DFT results

Compound	Symmetry	System	Theory	Remark	Result
HfTa5Mn4	P4/mmm	-	r²SCAN	-	intensity reflection coefficient at 450 nm 58 %; intensity reflection coefficient at 550 nm 57 %; intensity reflection coefficient at 633 nm 57 %; intensity reflection coefficient at 650 nm 57 %
KB3S5	P1, No. 1	-	BLYP+D3(BJ)	doubtful: it includes the strain energy of another functional's geometry	enthalpy of formation -0.9 eV atom⁻¹
diamond cubic Si	Fd-3m	C on Si's site next to interstitial N	HSE06	-	magnetic moment (q = +1) 0 μB; magnetic moment (q = 0) 1 μB; magnetic moment (q = -1) 0 μB
AlKRbF5	Pmmm, No. 47	-	r2SCAN+D3(BJ)-ATM	-	minimum optical phonon frequency ω_min at the Γ point (imaginary modes negative) 74.97 cm⁻¹; relative permittivity ε_r (electronic contribution, averaged over directions) 1.849; isotropically averaged refractive index n(λ → ∞) 1.360